DFT results

1. NbO(PO4) (P4/n): GW (G0W0@r2SCAN) theoretical smallest direct gap 5.95 eV, spectral weight of the quasiparticle peak at the VBM 0.77, quasiparticle residue at the bottom of the conduction band 0.79, theoretical E_g (with SOC) 5.71 eV, theoretical lowest direct energy gap with spin–orbit effects 5.96 eV
2. Pb5Ti5O14 (#1): r2SCAN+U volume 14 Å3/atom
3. Ag8Te2S (#12): DFT-HSE06 theoretical band gap E_g 0.0 eV
4. Mg3(BO3)F3 (P63/m), O vacancy: r2SCAN with HSE06 band edges (remark: further charges may be stable) (−/2−) double acceptor level above the valence band 7.02 eV, (−/2−) double acceptor level below the conduction band 0.57 eV
5. LaBiS3 (#14): r2SCAN+rVV10 ΔE_hull 86 meV per atom, atomisation energy per atom 4.62 eV atom⁻¹, density ρ 5.68 g/cm³, formation energy per atom including spin-orbit coupling -1.357 eV atom⁻¹
6. P2OS2 (#36): r2SCAN+D3(BJ) softest optical mode frequency at q = 0 (negative if unstable) 43.04 cm⁻¹
7. Y2Sc2Sn2O (I4/mmm): DFT-r2SCAN electric field gradient V_zz at Sn -0.01 ×10²¹ V/m², electric field gradient V_zz at O 2.40 ×10²¹ V/m², EFG asymmetry (O) 0.00, size of the O NMR quadrupolar coupling C_Q 1.49 MHz, highest NQR transition frequency for O 0.446 MHz
8. RbAg3Te2 (#12): r2SCAN+rVV10 electron effective mass perpendicular to the ab plane 0.13 m₀, electron effective mass along [100] 0.22 m₀, electron effective mass along the b axis 0.24 m₀
9. TiP-type HfAs (P63/mmc): DFT-r2SCAN net magnetization 0.0 μB per atom
10. Ta2Zr2In2AlGa (#99), 1 + 1 superlattice: DFT-HSE06 DOS near E_F (about ±0.4 eV) 0.381 states/eV per atom, Hill shear modulus 63.39 GPa, VRH Young's modulus 163.2 GPa, elastic tensor component C11 251.4 GPa, elastic tensor component C12 55.16 GPa, elastic tensor component C13 82.01 GPa
11. Ba4NiO6 (R-3c): r2SCAN with spin–orbit coupling spin splitting ΔE_VB 0.00 meV, valence-band spin-splitting constant 0.00 eV Å, conduction-band spin splitting Δ_c 0.00 meV, k-linear conduction-band spin-splitting coefficient 0.00 eV Å
12. melt-quenched amorphous Si2N2O, substitutional C on the Si site: DFT-HSE06 (remark: this method failed its lab check in oxides; a learned potential made the glass; the carrier often lies away from the defect) CTL standard deviation across sites, (+1/0), relative to E_VBM 0.37 eV
13. YAuO2 (#166): DFT-HSE06 theoretical smallest direct gap 3.61 eV, theoretical E_g (with SOC) 3.33 eV, theoretical lowest direct energy gap with spin–orbit effects 3.33 eV
14. Hg2SnSiAs4 (I-4), at 600 K: r2SCAN+rVV10 a-axis κ_ph within one 100 nm crystallite 0.39 W/m·K, lattice thermal conductivity along the b axis within a single 100 nm grain 0.39 W/m·K, phonon thermal conductivity in the c direction inside one 100 nm grain 0.35 W/m·K
15. lapieite (CuNiSbS3), Ni-on-Sb antisite defect: r2SCAN with HSE06 band edges (remark: further charges may be stable) (0/−) acceptor level above the valence band 0.68 eV, (0/−) acceptor level below the conduction band 0.74 eV
16. CaMnGe (#129): DFT-r2SCAN average phonon frequency of the Ca atoms 168 cm⁻¹, average phonon frequency of the Mn atoms 169 cm⁻¹, average phonon frequency of the Ge atoms 150 cm⁻¹